Formula; Space group; System; Theory; Remark; Result; measured
orthorhombic BaAgP3O9; #19; barium on the silver site; r2SCAN with HSE06 band edges; -; (-/+) transition level above the valence band 3.68 eV; -
cadmium germanium phosphide chalcopyrite; -; germanium-site antimony; r2SCAN with HSE06 band edges; -; "(0/+) donor level above the valence band 1.39 eV; donor ionization energy (0/+) 0.28 eV; acceptor ionization energy (-/0) 1.52 eV; (-/0) acceptor level below the conduction band 0.15 eV"; -
tetragonal Sr4As2O; #139; strontium-site iron, 4c (0, 0.5, 0); r2SCAN+rVV10 with HSE06 band edges; -; "(0/+) donor level above the valence band 0.38 eV; donor ionization energy (0/+) 1.45 eV; acceptor ionization energy (-/0) 1.70 eV"; -
CaH2P2O7; C2/c; Li on Ca's site; DD-RSH-CAM; further charges may be stable; "acceptor ionization energy (-/0) 3.67 eV; (-/0) acceptor level below the conduction band 7.02 eV"; -
orthorhombic Ta2Ni3S8; #55; nickel-site manganese, 4g site at (0.15, 0.27, 0); r2SCAN with HSE06 band edges; -; "(0/+) donor level above the valence band 0.56 eV; donor ionization energy (0/+) 0.53 eV"; -
tetragonal La10Se19; #86; selenium-site fluorine, position 2a, x/a = 0.25, y/b = 0.25, z/c = 0.25; DD-RSH-CAM; further charges may be stable; "(0/+) donor level above the valence band 1.00 eV; donor ionization energy (0/+) 0.01 eV"; -
orthorhombic MgSiO3 (magnesium metasilicate); #61; hydrogen interstitial; DD-RSH-CAM; -; "(-/+) transition level above the valence band 6.34 eV; (-/+) transition level below the conduction band 2.88 eV"; -
hexagonal diamond silicon; -; phosphorus substitutional; r2SCAN with HSE06 band edges; -; "(0/+) donor level above the valence band 0.94 eV; donor ionization energy (0/+) 0.03 eV"; Si (Fd-3m): defect level above the valence band 1.056 eV (for P, donor), defect level below the conduction band 0.05 eV (for P, donor, substitutional)